DFT results

compound & space group & theory & result \\
\hline
Pd$_{2}$USi$_{2}$ & No. 139 & r2SCAN & volume of the unit cell (Z = 2) 170.8 Å³ \\
manganese(II) fluoride & Fd$\bar{3}$m & r2SCAN+U & volume of the unit cell (Z = 8) 773.0 Å³; volume per atom 32.21 Å³ \\